First-principles data

[DFT (r2SCAN)] triclinic Ba₂C₄N₄O₄ in P1̄, no. 2: strongest infrared line = 1429 cm-1, strongest infrared line's intensity = 2328 km/mol, total infrared intensity = 9804 km/mol, highest polar longitudinal frequency = 2267 cm-1
[r2SCAN+U] monoclinic BMn₃O₅ in P2/m, no. 10: energy above hull = 1 meV/atom, density = 4.57 g/cm³